BaAs$_2$O$_6$ in C2/c, no. 15, potassium substituting for barium (KBa) by r²SCAN with HSE06 band edges (remark: further charges may be stable) -> 0–0 transition energy for electron capture starting from charge state 0 3.61 eV, relaxation energy for electron capture in charge state 0 1.50 eV, mean energy of the phonons coupled to electron capture by a center of charge 0 60 meV, Huang–Rhys factor (lower bound) for electron capture in the 0 charge state 25.2, classical electron capture barrier ΔE$_b$ (initial charge 0) 0.74 eV, emission maximum assuming radiative electron capture by a center of charge 0 2.11 eV
Cs3GdV2O8 in P-3m1 by r2SCAN -> ab-plane hole mass 7.6 m0, m$_h$* (∥ c) 3.2 m0